Calculated properties

We ran r2SCAN+U and HSE06 on monoclinic FeNbO4 (space group C2/m) and found that its largest ω_LO among the polar modes is 1005 cm-1.
When tetragonal Al4CON2 (space group I-42m) is calculated with r2SCAN, the largest ω_LO among the polar modes is 945 cm-1.
We ran r2SCAN+U and HSE06 on monoclinic CrP2O6 (space group C2/c) and found that its largest ω_LO among the polar modes is 1340 cm-1.
We ran r2SCAN on orthorhombic KAgCO3 (space group Pcca) and found that its largest ω_LO among the polar modes is 1559 cm-1.